Simulation summary

r²SCAN with HSE06 band edges gives a N_O center in Ca6O8Sn [Fm-3m, cubic] (24e (0.22, 0, 0), under optimal growth conditions for forming this defect) a formation energy E_f of the defect with charge +2 for a Fermi level at the top of the valence band of 1.48 eV, a formation energy E_f of the defect with charge +1 for a Fermi level at the top of the valence band of 2.08 eV, a formation energy E_f of the defect with charge 0 for a Fermi level at the top of the valence band of 3.39 eV and a formation energy E_f of the defect with charge -1 for a Fermi level at the top of the valence band of 5.95 eV.
r²SCAN with spin–orbit coupling gives Ba3OSn [Imma, orthorhombic] (remark: The undoped crystal's own electrons and holes change the coefficient by 10 μV/K or more up to 10¹⁹ per cm³ at 300 K, up to 10²⁰ at 600 K and up to 10²⁰ at 900 K, and the second set's often at heavier doping and lower temperature too. Those values hang on the gap, and on giving electrons and holes the same relaxation time. r2SCAN can close a real gap) an intrinsic Saa(300 K) of -6 μV K⁻¹, an intrinsic Saa(600 K) of 23 μV K⁻¹, an intrinsic Saa(900 K) of 22 μV K⁻¹, a thermoelectric power of the undoped crystal parallel to the b axis at 300 K of -2 μV K⁻¹, a thermoelectric power of the undoped crystal parallel to the b axis at 600 K of 26 μV K⁻¹ and a thermoelectric power of the undoped crystal parallel to the b axis at 900 K of 26 μV K⁻¹.
HSE06 hybrid DFT predicts that K2TiGeS5 [Cmc21] has a calculated bandgap energy of 2.0 eV.
r²SCAN with spin–orbit coupling gives holes in InAl11O17 [P63/mmc] a thermopower S with 1e+18 carriers/cm³ at 600 K of 755 μV K⁻¹, a thermopower S with 1e+19 carriers/cm³ at 600 K of 556 μV K⁻¹, a thermopower S with 1e+20 carriers/cm³ at 600 K of 357 μV K⁻¹ and a thermopower S with 1e+21 carriers/cm³ at 600 K of 153 μV K⁻¹.
r2SCAN meta-GGA gives AlCr4MnS8 [F-43m, cubic] an ε2 at 0.5 eV excluding the intraband (Drude) term of 3.2, an ε2 at 0.75 eV excluding the intraband (Drude) term of 5.5, an ε2 at 1 eV excluding the intraband (Drude) term of 2.3, an ε2 at 1.25 eV excluding the intraband (Drude) term of 0.19, an ε2 at 1.5 eV excluding the intraband (Drude) term of 0.46 and an ε2 at 2 eV excluding the intraband (Drude) term of 2.6.
r2SCAN meta-GGA gives AgIn2Na3 [Fd-3m, cubic] a partial DOS of Ag 4d states at EF per eV and Ag atom of 0.047, a partial DOS of In 5s states at EF per eV and In atom of 0.14 and a partial DOS of In 5p states at EF per eV and In atom of 0.56.
r²SCAN+rVV10 predicts that a fcc Co(110)/rutile-type RuO2(100) junction has a separation work of 2.95 J m-2 and a shortest film–substrate distance of 1.89 Å.
PBEsol+DMFT gives Ag2Co2In3Sb3 [P3m1, trigonal] (-1.2% strain applied along the [1-100] axis) a calculated bandgap energy of 0.0 eV.
r2SCAN meta-GGA gives Ga2Ir4ScZn [P4/mmm, tetragonal] an incompressibility of 227 GPa.
r²SCAN+rVV10 gives C11H11N3S2 [P-1, triclinic] a number of electrons in occupied 2p states per C atom of 2.7, a carbon 2p band centre (filled states only, valence band top at zero) of -5.22 eV, a number of electrons in occupied 1s states per H atom of 0.6, a hydrogen 1s band centre (filled states only, valence band top at zero) of -6.23 eV, a number of electrons in occupied 2p states per N atom of 3.6 and a nitrogen 2p band centre (filled states only, valence band top at zero) of -5.70 eV.
r2SCAN meta-GGA predicts that CoNiScZn [F-43m, cubic] has a Co–Zn nearest-neighbor distance of 2.59 Å, a Ni–Zn nearest-neighbor distance of 2.59 Å and a Sc–Co nearest-neighbor distance of 2.59 Å.
GGA-PBEsol gives an I_Se center in GaIn2SeTe2 [C2, monoclinic] (1 out of 5) an average DOS within approximately ±0.4 eV of the Fermi level of 0.407 states/eV per atom.